Formula	Space group	Theory	Result
UCr6P4	Pmmn	r2SCAN	occupation n_6d per U atom 2.9; occupation n_5f per U atom 3.0; occupied U 5f band centre relative to E_F -0.79 eV; occupation n_3d per Cr atom 5.1; occupied Cr 3d band centre relative to E_F -2.36 eV; occupation n_3p per P atom 3.7
RhCu2Au	P4/mmm	r2SCAN	occupation n_4d per Rh atom 8.4; occupied Rh 4d band centre relative to E_F -2.39 eV; occupation n_3d per Cu atom 9.7; occupied Cu 3d band centre relative to E_F -2.55 eV; occupation n_5d per Au atom 9.7; occupied Au 5d band centre relative to E_F -4.80 eV
NaGaTeO5	C2/c	r2SCAN	occupation n_4s per Ga atom 0.5; mean energy of the filled gallium 4s states measured from the valence band edge -5.90 eV; occupation n_4p per Ga atom 0.8; mean energy of the filled gallium 4p states measured from the valence band edge -3.61 eV; occupation n_5s per Te atom 0.7; mean energy of the filled tellurium 5s states measured from the valence band edge -9.62 eV
Ca4Pt2Zn3	C2/m	r2SCAN	occupation n_5d per Pt atom 9.5; occupied Pt 5d band centre relative to E_F -3.31 eV; occupation n_3d per Zn atom 10; occupied Zn 3d band centre relative to E_F -7.34 eV
La4P2SeCl	P2/m	r²SCAN+rVV10	occupation n_4p per Se atom 4.5; occupied Se 4p band centre relative to E_F -4.24 eV; occupation n_3p per Cl atom 5.3; occupied Cl 3p band centre relative to E_F -6.86 eV
RbCrSnTe3	P21/m	r²SCAN+rVV10	occupation n_5p per Sn atom 2.3; occupation n_5s per Te atom 1.8; mean energy of the filled tellurium 5s states measured from the valence band edge -11.33 eV; occupation n_5p per Te atom 4.6; mean energy of the filled tellurium 5p states measured from the valence band edge -2.78 eV
Mg3Ag4Ga4	C2/m	r2SCAN	occupation n_4d per Ag atom 9.8; occupied Ag 4d band centre relative to E_F -5.55 eV; occupation n_4s per Ga atom 1.4; occupied Ga 4s band centre relative to E_F -6.54 eV; occupation n_4p per Ga atom 2.8; occupied Ga 4p band centre relative to E_F -3.29 eV
NaGaO2	R-3m	r2SCAN	occupation n_4s per Ga atom 0.5; mean energy of the filled gallium 4s states measured from the valence band edge -4.93 eV; occupation n_4p per Ga atom 0.8; mean energy of the filled gallium 4p states measured from the valence band edge -2.90 eV; occupation n_2p per O atom 5.1; mean energy of the filled oxygen 2p states measured from the valence band edge -1.72 eV
BaAu2F8	I-4	r2SCAN	occupation n_5p per Ba atom 6.0; mean energy of the filled barium 5p states measured from the valence band edge -9.30 eV; occupation n_5d per Au atom 8.6; mean energy of the filled gold 5d states measured from the valence band edge -2.50 eV; occupation n_2p per F atom 5.6; mean energy of the filled fluorine 2p states measured from the valence band edge -2.55 eV
GaAl7	Fm-3m	r2SCAN	occupation n_4s per Ga atom 1.1; occupied Ga 4s band centre relative to E_F -6.05 eV; occupation n_4p per Ga atom 2.2; occupied Ga 4p band centre relative to E_F -4.43 eV; occupation n_3p per Al atom 2.0; occupied Al 3p band centre relative to E_F -4.65 eV
NiCr2Se4	C2/m	r2SCAN	occupation n_3d per Ni atom 8.6; mean energy of the filled nickel 3d states measured from the valence band edge -2.80 eV; occupation n_3d per Cr atom 4.8; mean energy of the filled chromium 3d states measured from the valence band edge -2.44 eV; occupation n_4p per Se atom 4.6; mean energy of the filled selenium 4p states measured from the valence band edge -3.41 eV
RbMnHP3O10	C2	r²SCAN+U	occupation n_4p per Rb atom 6.0; mean energy of the filled rubidium 4p states measured from the valence band edge -8.82 eV; occupation n_3d per Mn atom 4.8; mean energy of the filled manganese 3d states measured from the valence band edge -3.63 eV; occupation n_1s per H atom 0.4; mean energy of the filled hydrogen 1s states measured from the valence band edge -8.10 eV